hexagonal Ba<sub>4</sub>F<sub>14</sub>Zn<sub>3</sub> (P-62m) | r2SCAN | strongest Raman line 177 cm-1 | strongest Raman line percent of area 21 | strongest Raman line efficiency 12 ×10⁻⁹ per cm per sr | total Raman efficiency 56 ×10⁻⁹ per cm per sr | mean electronic permittivity 2.41
trigonal BaGe<sub>4</sub>O<sub>9</sub> (P321) | r2SCAN | strongest Raman line 539 cm-1 | strongest Raman line percent of area 21 | strongest Raman line efficiency 72 ×10⁻⁹ per cm per sr | total Raman efficiency 340 ×10⁻⁹ per cm per sr | mean electronic permittivity 3.24
monoclinic CuLaMgSe<sub>3</sub> (P2<sub>1</sub>/m) | r2SCAN | strongest Raman line 101 cm-1 | strongest Raman line percent of area 15 | strongest Raman line efficiency 340 ×10⁻⁹ per cm per sr | total Raman efficiency 2300 ×10⁻⁹ per cm per sr | mean electronic permittivity 7.51
AgScV2O7 (C2) | r2SCAN | strongest Raman line 434 cm-1 | strongest Raman line percent of area 16 | strongest Raman line efficiency 460 ×10⁻⁹ per cm per sr | total Raman efficiency 2900 ×10⁻⁹ per cm per sr | mean electronic permittivity 4.59
trigonal Ga<sub>2</sub>Mg<sub>2</sub>S<sub>3</sub>Se<sub>2</sub> (P-3m1) | r²SCAN+rVV10 and r²SCAN | strongest Raman line 76 cm-1 | strongest Raman line percent of area 39 | strongest Raman line efficiency 1300 ×10⁻⁹ per cm per sr | total Raman efficiency 3200 ×10⁻⁹ per cm per sr | mean electronic permittivity 5.60
rhombohedral BiGaO<sub>3</sub> (R3c) | r2SCAN | strongest Raman line 152 cm-1 | strongest Raman line percent of area 31 | strongest Raman line efficiency 650 ×10⁻⁹ per cm per sr | total Raman efficiency 2100 ×10⁻⁹ per cm per sr | mean electronic permittivity 5.51